First-principles data

[LDA] Br₃F (Cmc2₁), pressure: 6 GPa: calculated direct gap Eg,dir = 0.951 eV
[HSE06] Ag₂HgSnS₂Se₂ (Fmm2), (001)-plane biaxial strain: -1.2%: calculated direct gap Eg,dir = 0.671 eV, E_strain = 1.273 meV per atom, mean in-plane stress σ∥ (positive = tensile) = -0.606 GPa
[HSE06] Sr6SiGeO2 (P4/mmm): calculated direct gap Eg,dir = 0.258 eV, Hill shear modulus = 41.69 GPa, aggregate Young's modulus Y (VRH) = 98.23 GPa, elastic constant C11 = 107.9 GPa, elastic constant C12 = 22.34 GPa, elastic constant C13 = 22.34 GPa
[HSE06] Tl₃NbSe₄ (I-43m): calculated direct gap Eg,dir = 2.898 eV
[r2SCAN0] post-perovskite CaSnO₃, uniaxial strain ε = +1% along [100]: calculated direct gap Eg,dir = 5.386 eV
[sX-LDA] TlSbF6 (C2/m), +0.5% biaxial strain in the (001) plane: calculated direct gap Eg,dir = 5.023 eV
[GW (G₀W₀@r2SCAN)] Al2PSb (R3m), at 2 GPa: calculated direct gap Eg,dir = 1.404 eV
[HSE12] NaH₂N (Cm): calculated direct gap Eg,dir = 3.900 eV